{"formula": "Pd6AuCu", "sg": "P4/mmm", "xc": "PBEsol+DMFT", "electronic specific heat coefficient [mJ/(mol K²)]": 24.480}
{"formula": "CoHfSi", "sg": "Pnma", "case": "shear strain of +5.4% between the [001] and [100] directions", "xc": "PBEsol+DMFT", "electronic specific heat coefficient [mJ/(mol K²)]": 6.225}
{"formula": "SnZnAgRu", "sg": "F-43m", "xc": "PBEsol+DMFT", "electronic specific heat coefficient [mJ/(mol K²)]": 6.464}
{"formula": "Pd10VHf", "sg": "C2/m", "xc": "PBEsol+DMFT", "electronic specific heat coefficient [mJ/(mol K²)]": 38.66}
{"formula": "NiCuCo10", "sg": "Cm", "xc": "PBEsol+DMFT", "electronic specific heat coefficient [mJ/(mol K²)]": 194.5}
{"formula": "Hf2VTe6", "sg": "C2/m", "case": "sheet, 2 layers", "xc": "PBEsol+DMFT", "electronic specific heat coefficient [mJ/(mol K²)]": 56.349}
{"formula": "WNi4", "sg": "C2/m", "xc": "PBEsol+DMFT", "electronic specific heat coefficient [mJ/(mol K²)]": 51.50}
{"formula": "half-Heusler NbCoSb", "sg": "F-43m", "xc": "PBEsol+DMFT", "electronic specific heat coefficient [mJ/(mol K²)]": 10.716}
{"formula": "Co5Ir2", "sg": "R-3m", "xc": "PBEsol+DMFT", "electronic specific heat coefficient [mJ/(mol K²)]": 71.89}
{"formula": "ZrCoSi", "sg": "Pnma", "case": "-3% biaxial strain in the (100) plane", "xc": "PBEsol+DMFT", "electronic specific heat coefficient [mJ/(mol K²)]": 6.105}
{"formula": "Co2S", "sg": "Cmcm", "xc": "PBEsol+DMFT", "electronic specific heat coefficient [mJ/(mol K²)]": 7.953}
{"formula": "Ti3Rh", "sg": "Fm-3m", "xc": "PBEsol+DMFT", "remark": "not the ground state", "electronic specific heat coefficient [mJ/(mol K²)]": 23.156}
{"formula": "Ga10NiLa2", "sg": "I4/mmm", "case": "(100) biaxial strain, ε = +1%", "xc": "PBEsol+DMFT", "remark": "doubtful: the k-mesh, or the interpolation on it, may be too coarse", "electronic specific heat coefficient [mJ/(mol K²)]": 9.62}
{"formula": "Ba2Rh2Zn", "sg": "R-3m", "xc": "PBEsol+DMFT", "electronic specific heat coefficient [mJ/(mol K²)]": 9.255}
{"formula": "W2MoHfSi4", "sg": "Pmmm", "xc": "PBEsol+DMFT", "electronic specific heat coefficient [mJ/(mol K²)]": 11.320}
{"formula": "OsNb3", "sg": "P4/mmm", "xc": "PBEsol+DMFT", "electronic specific heat coefficient [mJ/(mol K²)]": 4.924}